{"compound": "YLuO3", "space_group": "P3m1", "method": "r2SCAN", "unit cell volume [Å³]": 65.82, "number of atoms in the cell": 5}
{"compound": "La₂Ag₃AuSn₄", "space_group": "P-4m2", "method": "r2SCAN", "unit cell volume (10 atoms) [Å³]": 246.0}
{"compound": "lead dioxide", "space_group": "Pnma", "method": "SevenNet-0 (machine-learned potential)", "unit-cell volume (12 atoms) [Å³]": 169.8}
{"compound": "CsAgCoF5", "space_group": "C2/c", "method": "r2SCAN", "unit cell volume [Å³]": 533.1, "number of formula units Z": 4}
{"compound": "RuPdZn₂", "space_group": "Fm-3m", "method": "HSE06", "unit cell volume [Å³]": 219.1, "number of formula units Z": 4}
{"compound": "Ge3C", "space_group": "R-3m", "method": "PBEsol", "unit cell volume (hexagonal axes) [Å³]": 412.2, "number of formula units Z": 6}
{"compound": "rhodium monohydride", "space_group": "Fm-3m", "method": "r2SCAN", "volume of the conventional unit cell (8 atoms) [Å³]": 64.96}
{"compound": "SrLaNi2N2", "space_group": "P-4m2", "method": "r2SCAN", "unit cell volume (Z = 1) [Å³]": 99.66}
{"compound": "KNaTe", "space_group": "Pnma", "method": "r2SCAN+rVV10", "unit cell volume (12 atoms) [Å³]": 398.3}
{"compound": "In₂Pb₄Sn", "space_group": "R-3m", "method": "LDA", "cell volume (hexagonal axes, Z = 3) [Å³]": 578.6}
{"compound": "Y₆Ga₆SeS₂", "space_group": "C2/m", "method": "PBEsol", "unit cell volume [Å³]": 622.8, "number of formula units Z": 2, "volume per atom [Å³]": 20.76}
{"compound": "Ta₆CN₅", "space_group": "Amm2", "method": "PET-MAD-S 1.6 (machine-learned potential)", "volume of the unit cell [Å³]": 277.6, "number of atoms in the cell": 24}
{"compound": "HgAsP", "space_group": "R3m", "method": "vdW-DF3-opt2", "conventional cell volume (hexagonal axes) [Å³]": 226.5, "number of atoms in the cell": 9}
{"compound": "silicon disulfide", "space_group": "P4₂/nmc", "method": "LDA+SOC", "unit cell volume [Å³]": 118.8, "number of atoms in the cell": 6}
{"compound": "MgZnAl", "space_group": "Imma", "method": "HISS", "unit cell volume (Z = 4) [Å³]": 212.5, "volume per atom [Å³]": 17.71}
{"compound": "PdPtSi₂", "space_group": "Pmc2₁", "method": "PET-OMat-S (machine-learned potential)", "cell volume V [Å³]": 121.7, "number of atoms in the cell": 8}
{"compound": "rocksalt rubidium iodide", "method": "PBE+D3(BJ)", "unit cell volume (Z = 4) [Å³]": 392.4, "volume per atom [Å³]": 49.05}
{"compound": "Ta₄WN₅", "space_group": "P-6m2", "method": "PBEsol", "cell volume V (Z = 1) [Å³]": 105.4}
{"compound": "ordered Sc₀.₇₅Ga₀.₂₅N", "space_group": "I4/mmm", "method": "PET-MAD-S 1.6 (machine-learned potential)", "volume of the unit cell (16 atoms) [Å³]": 174.8, "volume per atom [Å³]": 10.92}
{"compound": "ordered Sr₁.₅Ca₄.₅La₃Os", "space_group": "P-6m2", "method": "r2SCAN", "conventional cell volume [Å³]": 837.6, "number of atoms in the cell": 20}
{"compound": "SrSnN₂O₈", "space_group": "C2/m", "method": "HSE06", "cell volume [Å³]": 281.1, "number of atoms in the cell": 24}
{"compound": "YBi2OsO7", "space_group": "Amm2", "method": "r2SCAN", "unit cell volume [Å³]": 606.3, "number of formula units Z": 4, "volume per atom [Å³]": 13.78}
{"compound": "Co4Pd4Pt5", "space_group": "I4/m", "method": "EAM (force field)", "cell volume V (Z = 2) [Å³]": 355.0}
{"compound": "C15 Be₂Cu", "method": "N12", "conventional cell volume (Z = 8) [Å³]": 214.3, "volume per atom [Å³]": 8.931}
{"compound": "ScTa₂Al₄", "space_group": "I4/mmm", "method": "r2SCAN", "unit cell volume (14 atoms) [Å³]": 247.0}
{"compound": "NbMoN₂", "space_group": "P-6m2", "method": "LAK", "volume of the unit cell (8 atoms) [Å³]": 86.90}
{"compound": "LaAlSe₃", "space_group": "Pm-3m", "method": "r2SCAN", "cell volume V (5 atoms) [Å³]": 118.9}
{"compound": "Cu₆PbWTe₈", "space_group": "F-43m", "method": "PBEsol+U", "volume of the unit cell (Z = 4) [Å³]": 1728}
{"compound": "Re₂Os₅B₄", "space_group": "R3m", "method": "PBE", "cell volume V (hexagonal axes) [Å³]": 382.8, "number of atoms in the cell": 33, "volume per atom [Å³]": 11.60}
{"compound": "Co₂AgCu", "space_group": "R3m", "method": "SevenNet-0 (machine-learned potential)", "cell volume V (hexagonal axes) [Å³]": 155.6, "number of formula units Z": 3}
{"compound": "Co₂Pt₂Ni₃", "space_group": "C2/m", "method": "EAM (force field)", "conventional cell volume [Å³]": 164.7, "number of formula units Z": 2, "volume per atom [Å³]": 11.76}
{"compound": "Mg2SbBr", "space_group": "P-6m2", "method": "PET-OMat-S (machine-learned potential)", "unit cell volume (4 atoms) [Å³]": 122.6}